Simulation summary

1. CrCsP2Se7 (No. 5): r2SCAN+rVV10 cell volume 628.3 Å³, number of atoms in the cell 22
2. hcp Sr (P63/mmc): PET-OMat-S (machine-learned potential) cell volume 109.7 Å³, number of atoms in the cell 2
3. SnAuCa (No. 216): r2SCAN cell volume (Z = 4) 312.4 Å³, volume per atom 26.03 Å³
4. Al2WAs4 (No. 1): r2SCAN+rVV10 cell volume 1440 Å³, number of atoms in the cell 70, volume per atom 20.57 Å³
5. AlCo2 (No. 164): EAM (force field) cell volume (6 atoms) 74.19 Å³, volume per atom 12.37 Å³
6. Fe2ScYCGe2 (No. 8): r2SCAN cell volume (Z = 2) 212.3 Å³, volume per atom 15.17 Å³
7. Al8Au3Ti (No. 21): MACE-MPA-0 (machine-learned potential) cell volume (24 atoms) 428.8 Å³
8. MoSi3C4 (P3m1): GFN1-xTB (tight binding) cell volume (Z = 1) 96.01 Å³
9. 1T-PtSe2: r2SCAN+rVV10 cell volume (Z = 1) 63.48 Å³
10. CuCoRhNb (No. 216): PBEsol cell volume 209.6 Å³, number of atoms in the cell 16
11. LaScO3 (P-6m2): r2SCAN cell volume (5 atoms) 93.21 Å³
12. Sc2SnSe5 (C2/m): r2SCAN+rVV10 cell volume 3982 Å³, number of formula units Z 20, volume per atom 24.89 Å³
13. tetragonal WSi2 (No. 139): PW91 cell volume (Z = 2) 82.46 Å³, volume per atom 13.74 Å³
14. Mn2ThU7N16 (Amm2): r2SCAN cell volume 642.7 Å³, number of atoms in the cell 52, volume per atom 12.36 Å³
15. Ta2SiC (No. 194): HSE06 cell volume (8 atoms) 109.1 Å³
16. TiCo6Ge5 (Cmmm): PBEsol cell volume (Z = 2) 286.2 Å³
17. Cu2Ge4Sb5As (No. 8): r2SCAN+SOC cell volume 640.6 Å³, number of formula units Z 2
18. AlPd2Sr2 (No. 43): r2SCAN cell volume 986.8 Å³, number of formula units Z 8
19. GdSn2TaV8O28 (Pc): r2SCAN cell volume (Z = 2) 1373 Å³
20. SnAs2Se2Te2 (No. 119): r2SCAN cell volume (Z = 2) 378.0 Å³
21. NaSr2Ru2Si2 (I4/mmm): r2SCAN cell volume (Z = 2) 363.4 Å³
22. CoBaS2 (No. 59): r2SCAN cell volume (8 atoms) 183.0 Å³
23. Ag5TeSe6 (C2/m): r2SCAN cell volume (24 atoms) 523.7 Å³
24. BiNiLa3 (No. 166): PBEsol cell volume (hexagonal axes, 15 atoms) 458.3 Å³, volume per atom 30.55 Å³